DFT results

RhFe$_{3}$Sc$_{2}$ (P6$_{3}$/mmc); r2SCAN meta-GGA; interband ε2 (3 eV) 17; interband ε2 (5 eV) 8.1
RuHfP (Pnma); r2SCAN meta-GGA; interband ε2 (0.5 eV) 30; interband ε2 (0.75 eV) 18; interband ε2 (1 eV) 12; interband ε2 (1.25 eV) 19; interband ε2 (1.5 eV) 31; interband ε2 (2 eV) 25
IrMgLa$_{2}$Sr (P4/mmm); r2SCAN meta-GGA; interband ε2 (3 eV) 8.3; interband ε2 (5 eV) 5.3
Ti2PdAl8 (P4/mmm); r2SCAN meta-GGA; interband ε2 (3 eV) 17; interband ε2 (5 eV) 12